Calculated properties

We ran DFT (r2SCAN) on Cd5S4Te2Zn (P1) and found that its energy relative to the composition-weighted average of Zn3S2Te and Cd3S2Te in their Imm2 forms is 7.572 meV per atom.